DFT results

Crystal; Space group; Method; Result
orthorhombic La2Ru2Zn; Immm; r²SCAN; "E_above_hull 61 meV/atom; cohesive energy Ec 4.66 eV/atom; electronic DOS g(EF) 0.52 per eV per atom; Sommerfeld parameter γ from the bare DOS at EF 6.15 mJ/(mol K²); calculated density 8.47 g/cm^3"
MoP4; C2/c; r²SCAN; "E_above_hull 0.0 meV/atom; cohesive energy Ec 4.23 eV/atom; electronic DOS g(EF) 0.06 per eV per atom; Sommerfeld parameter γ from the bare DOS at EF 0.70 mJ/(mol K²); calculated density 4.48 g/cm^3"
rhombohedral Mn3Co3Si2; R3m; r²SCAN; "E_above_hull 23 meV/atom; cohesive energy Ec 4.57 eV/atom; electronic DOS g(EF) 0.32 per eV per atom; Sommerfeld parameter γ from the bare DOS at EF 6.00 mJ/(mol K²); calculated density 7.37 g/cm^3"
orthorhombic ordered Hf0.5Ti1.5Ni; Cmcm; r²SCAN; "E_above_hull 35 meV/atom; cohesive energy Ec 5.22 eV/atom; electronic DOS g(EF) 0.88 per eV per atom; Sommerfeld parameter γ from the bare DOS at EF 6.21 mJ/(mol K²); calculated density 7.84 g/cm^3; formation energy with SOC -0.274 eV/atom"
tetragonal Mg4PtZn3; P4/mmm; r²SCAN; "E_above_hull 100 meV/atom; cohesive energy Ec 2.41 eV/atom; electronic DOS g(EF) 0.31 per eV per atom; Sommerfeld parameter γ from the bare DOS at EF 5.76 mJ/(mol K²); calculated density 6.02 g/cm^3; formation energy with SOC -0.284 eV/atom"
CaScNi4; F-43m; r²SCAN; "E_above_hull 44 meV/atom; cohesive energy Ec 4.38 eV/atom; electronic DOS g(EF) 1.01 per eV per atom; Sommerfeld parameter γ from the bare DOS at EF 14.22 mJ/(mol K²); calculated density 6.26 g/cm^3"
Mg5Ga2Sn2; Cmce; r²SCAN; "E_above_hull 114 meV/atom; cohesive energy Ec 2.42 eV/atom; electronic DOS g(EF) 0.37 per eV per atom; Sommerfeld parameter γ from the bare DOS at EF 7.83 mJ/(mol K²); calculated density 4.19 g/cm^3; formation energy with SOC -0.110 eV/atom"
monoclinic Ca3Pu2MoN6; C2/m; r²SCAN; "E_above_hull 74 meV/atom; cohesive energy Ec 5.18 eV/atom; electronic DOS g(EF) 0.28 per eV per atom; Sommerfeld parameter γ from the bare DOS at EF 8.0 mJ/(mol K²); calculated density 7.90 g/cm^3; formation energy with SOC -1.278 eV/atom"
tetragonal Ni15Cu4Zn; P4/mmm; r²SCAN; "E_above_hull 48 meV/atom; cohesive energy Ec 4.32 eV/atom; electronic DOS g(EF) 0.80 per eV per atom; Sommerfeld parameter γ from the bare DOS at EF 37.6 mJ/(mol K²); calculated density 9.26 g/cm^3"
hexagonal Zr2Fe3Ga; P63/mmc; r²SCAN; "E_above_hull 17 meV/atom; cohesive energy Ec 5.03 eV/atom; electronic DOS g(EF) 0.80 per eV per atom; Sommerfeld parameter γ from the bare DOS at EF 11.34 mJ/(mol K²); calculated density 7.65 g/cm^3"
monoclinic BaSn3Ge; Cm; r²SCAN; "E_above_hull 121 meV/atom; cohesive energy Ec 3.44 eV/atom; electronic DOS g(EF) 0.36 per eV per atom; Sommerfeld parameter γ from the bare DOS at EF 4.25 mJ/(mol K²); calculated density 6.14 g/cm^3; formation energy with SOC -0.296 eV/atom"
tetragonal NiIrO4; I41md; r²SCAN; "E_above_hull 0.0 meV/atom; cohesive energy Ec 4.82 eV/atom; electronic DOS g(EF) 0.32 per eV per atom; Sommerfeld parameter γ from the bare DOS at EF 4.50 mJ/(mol K²); calculated density 8.81 g/cm^3; formation energy with SOC -0.981 eV/atom"
Na3CuTi3S8; R-3m; r²SCAN; "E_above_hull 69 meV/atom; cohesive energy Ec 4.32 eV/atom; electronic DOS g(EF) 0.39 per eV per atom; Sommerfeld parameter γ from the bare DOS at EF 13.7 mJ/(mol K²); calculated density 3.08 g/cm^3"
tetragonal Ti2CuSn; P4/mmm; r²SCAN; "E_above_hull 36 meV/atom; cohesive energy Ec 4.41 eV/atom; electronic DOS g(EF) 0.28 per eV per atom; Sommerfeld parameter γ from the bare DOS at EF 2.64 mJ/(mol K²); calculated density 6.92 g/cm^3; formation energy with SOC -0.283 eV/atom"
orthorhombic La4IrSe3; Cmmm; r2SCAN+rVV10; "E_above_hull 21 meV/atom; cohesive energy Ec 5.96 eV/atom; electronic DOS g(EF) 0.77 per eV per atom; Sommerfeld parameter γ from the bare DOS at EF 14.64 mJ/(mol K²); calculated density 7.23 g/cm^3; formation energy with SOC -1.878 eV/atom"
SrAg2; Imma; r²SCAN; "E_above_hull 0.0 meV/atom; cohesive energy Ec 2.80 eV/atom; electronic DOS g(EF) 0.35 per eV per atom; Sommerfeld parameter γ from the bare DOS at EF 2.46 mJ/(mol K²); calculated density 6.58 g/cm^3"
rhombohedral Ni2Bi3; R-3c; r²SCAN; "E_above_hull 34 meV/atom; cohesive energy Ec 3.20 eV/atom; electronic DOS g(EF) 0.55 per eV per atom; Sommerfeld parameter γ from the bare DOS at EF 6.45 mJ/(mol K²); calculated density 11.15 g/cm^3; formation energy with SOC 0.086 eV/atom"
orthorhombic V13Ga3; Amm2; r²SCAN; "E_above_hull 16 meV/atom; cohesive energy Ec 4.52 eV/atom; electronic DOS g(EF) 0.77 per eV per atom; Sommerfeld parameter γ from the bare DOS at EF 29.0 mJ/(mol K²); calculated density 6.57 g/cm^3"
monoclinic Y6SnTe2Se3; C2/m; r2SCAN+rVV10; "E_above_hull 25 meV/atom; cohesive energy Ec 5.27 eV/atom; electronic DOS g(EF) 0.39 per eV per atom; Sommerfeld parameter γ from the bare DOS at EF 11.2 mJ/(mol K²); calculated density 5.99 g/cm^3; formation energy with SOC -1.716 eV/atom"
orthorhombic Zr5In; Cmmm; r²SCAN; "E_above_hull 30 meV/atom; cohesive energy Ec 5.31 eV/atom; electronic DOS g(EF) 1.19 per eV per atom; Sommerfeld parameter γ from the bare DOS at EF 16.80 mJ/(mol K²); calculated density 6.94 g/cm^3"
Sr3Ge2N2; P21/m; r²SCAN; "E_above_hull 0.0 meV/atom; cohesive energy Ec 4.06 eV/atom; electronic DOS g(EF) 0.15 per eV per atom; Sommerfeld parameter γ from the bare DOS at EF 2.52 mJ/(mol K²); calculated density 4.63 g/cm^3"
tetragonal LaPd2ZnGa; I-4m2; r²SCAN; "E_above_hull 55 meV/atom; cohesive energy Ec 4.02 eV/atom; electronic DOS g(EF) 0.54 per eV per atom; Sommerfeld parameter γ from the bare DOS at EF 6.40 mJ/(mol K²); calculated density 8.21 g/cm^3"
tetragonal Sr2YMn3O8; P4/mmm; r2SCAN+U; "E_above_hull 16 meV/atom; electronic DOS g(EF) 0.10 per eV per atom; Sommerfeld parameter γ from the bare DOS at EF 3.4 mJ/(mol K²); calculated density 5.41 g/cm^3"
orthorhombic TiTaCr; Imma; r²SCAN; "E_above_hull 186 meV/atom; cohesive energy Ec 5.19 eV/atom; electronic DOS g(EF) 1.21 per eV per atom; Sommerfeld parameter γ from the bare DOS at EF 8.58 mJ/(mol K²); calculated density 9.53 g/cm^3; formation energy with SOC 0.177 eV/atom"
cubic InNb4S8; F-43m; r²SCAN; "E_above_hull 33 meV/atom; cohesive energy Ec 5.16 eV/atom; electronic DOS g(EF) 0.54 per eV per atom; Sommerfeld parameter γ from the bare DOS at EF 16.6 mJ/(mol K²); calculated density 4.67 g/cm^3"
monoclinic Ti2PtSi2; C2/m; r²SCAN; "E_above_hull 86 meV/atom; cohesive energy Ec 5.75 eV/atom; electronic DOS g(EF) 0.58 per eV per atom; Sommerfeld parameter γ from the bare DOS at EF 6.85 mJ/(mol K²); calculated density 7.63 g/cm^3; formation energy with SOC -0.868 eV/atom"
orthorhombic MgNi5P2; Immm; r²SCAN; "E_above_hull 27 meV/atom; cohesive energy Ec 4.47 eV/atom; electronic DOS g(EF) 0.59 per eV per atom; Sommerfeld parameter γ from the bare DOS at EF 11.12 mJ/(mol K²); calculated density 6.52 g/cm^3"
rhombohedral NiPd3Sb12; R-3; r2SCAN+rVV10; "E_above_hull 33 meV/atom; cohesive energy Ec 3.44 eV/atom; electronic DOS g(EF) 0.56 per eV per atom; Sommerfeld parameter γ from the bare DOS at EF 21.0 mJ/(mol K²); calculated density 7.40 g/cm^3; formation energy with SOC -0.200 eV/atom"
LaGaBi2; P4/mmm; r2SCAN+rVV10; "E_above_hull 125 meV/atom; cohesive energy Ec 3.66 eV/atom; electronic DOS g(EF) 0.56 per eV per atom; Sommerfeld parameter γ from the bare DOS at EF 5.32 mJ/(mol K²); calculated density 9.26 g/cm^3; formation energy with SOC -0.569 eV/atom"
La4FeAg; C2/c; r²SCAN; "E_above_hull 84 meV/atom; cohesive energy Ec 3.88 eV/atom; electronic DOS g(EF) 0.87 per eV per atom; Sommerfeld parameter γ from the bare DOS at EF 12.36 mJ/(mol K²); calculated density 6.58 g/cm^3"
Mn3Pt12Au; P4/mmm; r²SCAN; "E_above_hull 17 meV/atom; cohesive energy Ec 5.46 eV/atom; electronic DOS g(EF) 0.77 per eV per atom; Sommerfeld parameter γ from the bare DOS at EF 29.1 mJ/(mol K²); calculated density 18.5 g/cm^3; formation energy with SOC -0.359 eV/atom"
Ca2Rh3PtGe4; P-4m2; r²SCAN; "E_above_hull 80 meV/atom; cohesive energy Ec 4.95 eV/atom; electronic DOS g(EF) 0.57 per eV per atom; Sommerfeld parameter γ from the bare DOS at EF 13.5 mJ/(mol K²); calculated density 8.09 g/cm^3; formation energy with SOC -0.775 eV/atom"